1. 1T-hafnium disulphide (space group P-3m1, trigonal), W_Hf: r2SCAN+rVV10 with HSE06 band edges ε(+/0) − Ev 0.82 eV, Ec − ε(+/0) 1.04 eV, ε(0/-) − Ev 1.13 eV, Ec − ε(0/-) 0.73 eV
2. α-trisilicon tetranitride, B_Si, direct coordinates 0.09 0.83 0.29, Wyckoff symbol 6c: r2SCAN with HSE06 band edges ε(0/-) − Ev 1.27 eV, Ec − ε(0/-) 4.87 eV